{"formula": "tetragonal CaMg2Cd2", "sg": "P4/mbm", "xc": "PBE", "net moment per formula unit [μB]": 0.00}
{"formula": "Zn2ZrS4", "sg": "Pm", "xc": "r2SCAN+rVV10", "net moment per formula unit [μB]": 0.00}
{"formula": "rock salt YN", "sg": "Fm-3m", "xc": "r2SCAN", "net moment per formula unit [μB]": 0.00}
{"formula": "hexagonal MnFe6Ga", "sg": "P-6m2", "xc": "WC", "remark": "doubtful", "net moment per formula unit [μB]": 5.64}
{"formula": "tetragonal Ti4Mn", "sg": "I4/m", "xc": "r2SCAN", "net moment per formula unit [μB]": 0.00}
{"formula": "Ca2Nd2NiMnO8", "sg": "P21", "xc": "r2SCAN", "remark": "4f moments left out; the magnetic order is undecided", "net moment per formula unit [μB]": 0.00}
{"formula": "tetragonal V4O5", "sg": "I4/m", "xc": "HSE06", "net moment per formula unit [μB]": 0.00}
{"formula": "tetragonal Cs2AuMnBr6", "sg": "I4/mmm", "xc": "HSE06", "net moment per formula unit [μB]": 4.0}
{"formula": "trigonal Al3B", "sg": "P-3m1", "xc": "r2SCAN", "net moment per formula unit [μB]": 0.00}
{"formula": "orthorhombic Li2GeO3", "sg": "Cmc21", "xc": "PBE0", "net moment per formula unit [μB]": 0.00}
{"formula": "Ni3(BO3)2 kotoite", "xc": "HSEsol", "remark": "in its own antiferromagnetic order", "net moment per formula unit [μB]": 0.00}
{"formula": "PdNi6Co3Sn2", "sg": "P-3m1", "xc": "PBEsol", "remark": "another spin order may be lower", "net moment per formula unit [μB]": 5.92}
{"formula": "orthorhombic CsScMn2F10", "sg": "Pmma", "xc": "r2SCAN", "remark": "another spin order may be lower", "net moment per formula unit [μB]": 7.99}
{"formula": "tetragonal YZn12", "sg": "I4/mmm", "xc": "r2SCAN", "net moment per formula unit [μB]": 0.00}
{"formula": "orthorhombic Co2Ni2HfZrSi4", "sg": "C222", "xc": "PBEsol", "remark": "another spin order may be lower", "net moment per formula unit [μB]": 0.99}
{"formula": "orthorhombic SiCN2", "sg": "Pmn21", "xc": "r2SCAN", "net moment per formula unit [μB]": 0.00}
{"formula": "triclinic ReTe2", "sg": "P-1", "xc": "rev-vdW-DF2", "net moment per formula unit [μB]": 0.00}
{"formula": "tetragonal CdSb2", "sg": "I4122", "xc": "r2SCAN+rVV10", "net moment per formula unit [μB]": 0.00}
{"formula": "tetragonal Ag2HgGeTe4", "sg": "I-42m", "xc": "r2SCAN+rVV10", "net moment per formula unit [μB]": 0.00}
{"formula": "trigonal Co2CuAl", "sg": "P3m1", "xc": "PBE", "remark": "another spin order may be lower", "net moment per formula unit [μB]": 3.01}
{"formula": "CoFePd3Ni3", "sg": "P4mm", "xc": "LAK", "remark": "another spin order may be lower", "net moment per formula unit [μB]": 8.86}
{"formula": "tetragonal TlPb4Se5", "sg": "I4/mmm", "xc": "r2SCAN+rVV10", "net moment per formula unit [μB]": 0.00}
{"formula": "Ir2CoNi", "sg": "C2/m", "xc": "PBEsol+SOC", "net moment per formula unit [μB]": 2.38}
{"formula": "MnNi4Sb", "sg": "C2/m", "xc": "r2SCAN", "net moment per formula unit [μB]": 0.00}